{"compound": "SrPdP", "space_group": "P63/mmc", "system": "Pd and Sr on each other's sites, charge: 0", "method": "r2SCAN", "energy to exchange two nearby atoms [eV]": 4.44}
{"compound": "Y4Ru2Cu", "space_group": "R-3m, rhombohedral", "method": "r2SCAN", "nearest neighbours (Y–Ru) [Å]": 2.91, "nearest neighbours (Y–Cu) [Å]": 2.97}
{"compound": "Ir3Cu", "space_group": "R-3m, rhombohedral", "method": "r2SCAN", "lowest optical phonon at the zone centre (negative if imaginary) [cm⁻¹]": 76.07}
{"compound": "Ni(001) on NaF(001) (rock salt structure)", "method": "r²SCAN+rVV10 with HSE06 band edges", "electron barrier [eV]": 3.42}
{"compound": "Sr2Pd2Ga", "space_group": "Immm", "method": "r2SCAN", "elastic constant (C11) [GPa]": 108, "elastic constant (C12) [GPa]": 46.2, "elastic constant (C13) [GPa]": 37.8, "elastic constant (C22) [GPa]": 83.3, "elastic constant (C23) [GPa]": 25.5, "elastic constant (C33) [GPa]": 79.2}
{"compound": "alpha-molybdenum(VI) oxide", "space_group": "Pnma, orthorhombic", "method": "r²SCAN+D4", "density [g/cm³]": 4.76, "energy above competing phases [meV/atom]": 26, "experimental value": "density 4.69 g/cm³ (298 K)"}
{"compound": "Fr2YbI4", "space_group": "I4/mmm, tetragonal", "method": "r²SCAN+rVV10", "energy above hull [meV/atom]": 12, "density [g/cm³]": 5.29, "formation energy with spin-orbit coupling [eV/atom]": -1.707}
{"compound": "BaIn4Se7", "space_group": "Pmn21", "method": "AMSET without the carriers' screening of phonons (r²SCAN's bands fitted to HSE06's, with spin-orbit coupling)", "mobility of electrons at 900 K by AMSET [cm²/(V s)]": 22, "peak power factor with electrons at 900 K by AMSET [μW/(cm K²)]": 2.8, "Seebeck coefficient with 10¹⁹ electrons per cm³ at 900 K by AMSET [μV/K]": -247, "peak figure of merit with electrons at 900 K for an assumed lattice": 0.20, "mobility of electrons at 900 K by AMSET along the second-best axis [cm²/(V s)]": 21, "rate at which polar phonons scatter electrons in the pure crystal at 900 K [per ps]": 302.8}
{"compound": "LiBaScBr6", "space_group": "P-31c, trigonal", "method": "r²SCAN+rVV10", "field gradient Vzz (Li) [×10²¹ V/m²]": 0.00, "field gradient Vzz (Ba) [×10²¹ V/m²]": -1.90, "field gradient's asymmetry (Ba)": 0.00, "quadrupole coupling size (Ba) [MHz]": 10.9, "highest NQR line (Ba) [MHz]": 5.43, "field gradient Vzz (Sc) [×10²¹ V/m²]": -0.21}
{"compound": "rutile-type tantalum dioxide", "system": "(001) surface, terminated by half a layer of TaO2, with TaO2 beneath", "method": "r2SCAN", "surface energy [J/m²]": 1.42}
{"compound": "NbFe2Pt3", "space_group": "P4/mmm, tetragonal", "method": "r2SCAN", "field gradient's asymmetry (Nb)": 0.00, "field gradient Vzz (Fe) [×10²¹ V/m²]": 3.97, "field gradient's asymmetry (Fe)": 0.00}
{"compound": "CsPu2Cl5", "space_group": "Immm, orthorhombic", "method": "r²SCAN+rVV10 shifted to the HSE06 gap", "refractive index at 589 nm (along a)": 1.49, "refractive index at 589 nm (along b)": 1.94, "refractive index at 589 nm (along c)": 1.67}
{"compound": "InW4Se8", "space_group": "F-43m, cubic", "method": "r2SCAN", "field gradient Vzz (In) [×10²¹ V/m²]": 1.94, "field gradient's asymmetry (In)": 0.00, "quadrupole coupling size (In) [MHz]": 36.2, "highest NQR line (In) [MHz]": 6.04, "field gradient Vzz (W) [×10²¹ V/m²]": 4.02, "field gradient's asymmetry (W)": 0.71}
{"compound": "C9H4FeN2O4", "space_group": "P21/c", "system": "(10-3) surface, ending in O (out of ON) over H, C (out of FeC2ON), half a plane of C4O2H2, FeCON (out of FeC2ON), C2OH, ON, C6H2, N (out of ON) and C2OH, from the bulk band edges", "method": "r²SCAN+rVV10", "surface ionization energy [eV]": 4.76}
{"compound": "LaMoO5", "space_group": "P21/c, monoclinic", "method": "HSE06", "computed least direct gap [eV]": 3.81, "computed band gap with spin-orbit coupling [eV]": 3.73}
{"compound": "ScPSe4", "space_group": "P-1, triclinic", "method": "HSE06 + SOC", "undoped Seebeck coefficient (900 K) [μV/K]": -255}
{"compound": "Mg2CrGa3", "space_group": "Cmcm, orthorhombic", "method": "r2SCAN", "mean Bader basin volume (Mg) [Å³]": 6.8, "mean Bader basin volume (Cr) [Å³]": 16.9, "mean Bader basin volume (Ga) [Å³]": 24.2}
{"compound": "Li2CdGeO4", "space_group": "Pmn21", "system": "holes", "method": "r²SCAN + SOC", "highest power factor over relaxation time (300 K) [×10¹⁰ W/(m K² s)]": 26, "highest power factor over relaxation time (600 K) [×10¹⁰ W/(m K² s)]": 34, "highest power factor over relaxation time (900 K) [×10¹⁰ W/(m K² s)]": 33}
{"compound": "monoclinic zirconium dioxide", "space_group": "P21/c, monoclinic", "system": "Y-for-Zr substitution neighboring a Si-for-Zr substitution (Y_Zr–Si_Zr)", "method": "r2SCAN", "remark": "some electrons of Si_Zr–Y_Zr(-3) may be the host's own", "metastable transition level above valence band (-2/-3) [eV]": 4.42}
{"compound": "epsilon-tungsten semicarbide", "method": "r2SCAN", "rms displacement at 298 K (W, c) [Å]": 0.054, "rms displacement at 298 K (W, perpendicular to c) [Å]": 0.056, "rms displacement at 298 K (C, c) [Å]": 0.065, "rms displacement at 298 K (C, perpendicular to c) [Å]": 0.058}
{"compound": "LaYRhIr", "space_group": "F-43m", "system": "193Ir Mössbauer spectrum", "method": "r2SCAN", "isomer shift against Ir metal (Ir) [mm/s]": 2.19, "quadrupole splitting (Ir) [mm/s]": 0.00}
{"compound": "C12H12AgN3O3S", "space_group": "P-1", "method": "r²SCAN+rVV10", "energy above hull [meV/atom]": 352, "cohesive energy [eV/atom]": 4.75, "density [g/cm³]": 1.98}
{"compound": "rubidium hydrogen sulfide (RbSH)", "space_group": "P21/m, monoclinic", "system": "conduction electrons", "method": "r²SCAN + SOC", "Seebeck coefficient at 900 K (doping 1e+18 per cm³) [μV/K]": -532, "Seebeck coefficient at 900 K (doping 1e+19 per cm³) [μV/K]": -337, "Seebeck coefficient at 900 K (doping 1e+20 per cm³) [μV/K]": -164}
{"compound": "K2MnHf3S8", "space_group": "R3m, rhombohedral", "method": "r²SCAN+rVV10", "sizes of spin moments (with spin-orbit coupling, Mn) [μB]": 4.32}
{"compound": "RuO(PO4)", "space_group": "C2/c, monoclinic", "system": "for T = 600 K", "method": "r2SCAN", "lattice thermal conductivity within one 100 nm grain (a) [W/(m K)]": 4.8, "lattice thermal conductivity within one 100 nm grain (b) [W/(m K)]": 1.9, "lattice thermal conductivity within one 100 nm grain (c) [W/(m K)]": 6.2}
{"compound": "LaMgCu10", "space_group": "Pmmm, orthorhombic", "method": "r2SCAN", "nearest neighbours (Cu–Cu) [Å]": 2.43, "nearest neighbours (Mg–Cu) [Å]": 2.69, "nearest neighbours (La–Cu) [Å]": 2.96}
{"compound": "KNbO(SeO3)2", "space_group": "Cmc21, orthorhombic", "method": "r²SCAN+rVV10 shifted to the HSE06 gap", "refractive index at long wavelengths": 1.98, "electronic permittivity": 3.93, "refractive index at 589 nm": 2.04, "birefringence at long wavelengths": 0.190, "birefringence at 589 nm": 0.208, "Abbe number": 25}
{"compound": "aluminum (Al)", "space_group": "Ia-3, cubic", "method": "PET-MAD-S 1.6 (machine-learned potential)", "remark": "without LO-TO splitting", "top optical phonon [cm⁻¹]": 384}
{"compound": "U2Co3Al9", "space_group": "Cmcm, orthorhombic", "method": "r2SCAN", "states at Fermi level with spin-orbit coupling [per eV per atom]": 0.37}
{"compound": "anatase (titania)", "method": "r2SCAN", "specific heat at 300 K [J/(g K)]": 0.703}
{"compound": "Rb7EuFe6O2(PO4)8", "space_group": "P-1, triclinic", "method": "r²SCAN+U", "gap slope with pressure [meV/GPa]": 43.1, "computed gap slope with log volume [eV]": -2.15, "computed least direct gap slope with log volume [eV]": -1.58, "log moment slope with log volume": 0.01, "hydrostatic bulk modulus [GPa]": 50.0}
{"compound": "BaRu2O5", "space_group": "P-6m2, hexagonal", "method": "r2SCAN", "volume [Å³ per atom]": 12.7}